Simulation summary

Task: estimate the MACE-MPA-0 (machine-learned potential) result for Sc₂PBi (P6₃/mmc).
Answer: cell volume V 179.4 Å³ and number of formula units Z 2

Q: What does DFT (r2SCAN) give for β-Sn₃N₄ (P6₃/m)?
A: The cell volume V (Z = 2) is 233.0 Å³.

Task: estimate the DFT (r2SCAN) result for V₃Cr₃Ge₂ (Pmm2).
Answer: cell volume V 99.23 Å³ and number of formula units Z 1

Task: estimate the DFT (PBE) result for byströmite (MgSb₂O₆).
Answer: cell volume V (Z = 2) 209.6 Å³

Q: What does MACE-MPA-0+D3(BJ) (machine-learned potential) give for Sc₂GeSiO₇ (Cm)?
A: The cell volume V is 266.8 Å³ and the number of atoms in the cell is 22.

Task: estimate the DFT (PBE) result for AgNiF₃ (Pm-3m).
Answer: cell volume V (Z = 1) 64.20 Å³

Q: What does DFT (r2SCAN) give for MgPt₄Cu₃ (Pmma)?
A: The cell volume V is 222.4 Å³, the number of formula units Z is 2 and the volume per atom is 13.90 Å³.

Q: What does DFT (r2SCAN) give for LiSn (I41/amd)?
A: The cell volume V is 169.0 Å³ and the number of atoms in the cell is 8.

Task: estimate the OFR2 result for Cs2PtS2 (Immm).
Answer: cell volume V 281.7 Å³ and number of formula units Z 2

Task: estimate the MACE-MPA-0 (machine-learned potential) result for LaPt2GeSi (P4/nmm).
Answer: cell volume V 191.8 Å³ and number of formula units Z 2

Task: estimate the DFT (r2SCAN) result for Np₂Co₂In (P4/mbm).
Answer: cell volume V (Z = 2) 193.7 Å³

Q: What does hybrid DFT (HSE06) give for LaZn₄Ga₂ (Cmmm)?
A: The cell volume V is 258.7 Å³ and the number of atoms in the cell is 14.

Q: What does DFT (r2SCAN) give for MgIn₁₀Se₁₀S₆ (R3m)?
A: The cell volume V (hexagonal axes, Z = 3) is 2063 Å³.

Task: estimate the DFT (r2SCAN) result for VP₂ (C2/m).
Answer: cell volume V (Z = 4) 163.4 Å³

Q: What does DFT (PBE) give for Li5Ni9P7 (P-6)?
A: The cell volume V (21 atoms) is 255.4 Å³ and the volume per atom is 12.16 Å³.

Task: estimate the DFT (r2SCAN) result for wurtsalt ZnZrN₂.
Answer: cell volume V (4 atoms) 49.25 Å³

Q: What does DFT (r2SCAN) give for Ba₂Mn₂Sb₂O (P6₃/mmc)?
A: The cell volume V is 386.4 Å³, the number of formula units Z is 2 and the volume per atom is 27.60 Å³.

Q: What does PET-OMAD-S (machine-learned potential) give for Cd3ZnTe2Se2 (Cmm2)?
A: The cell volume V (16 atoms) is 472.3 Å³.

Q: What does DFT (r2SCAN) give for BaSrHfGeO₆ (F-43m)?
A: The cell volume V is 508.8 Å³ and the number of atoms in the cell is 40.

Task: estimate the r²SCAN+rVV10 result for K4Mg2SiAs4 (I-42m).
Answer: cell volume V (Z = 2) 603.9 Å³ and volume per atom 27.45 Å³

Q: What does SevenNet-0 (machine-learned potential) give for Sr₂LaSnO (P4/mmm)?
A: The cell volume V (Z = 1) is 135.6 Å³.

Task: estimate the HSEsol result for BaPd₂Zn (R-3m).
Answer: cell volume V (hexagonal axes) 273.3 Å³ and number of atoms in the cell 12

Q: What does DFT (r2SCAN) give for NaSb₃O₄Br₂ (Amm2)?
A: The cell volume V (20 atoms) is 363.2 Å³.

Task: estimate the DFT (PBE) result for Na₂CdGe₂S₆ (Cc).
Answer: cell volume V (44 atoms) 1117 Å³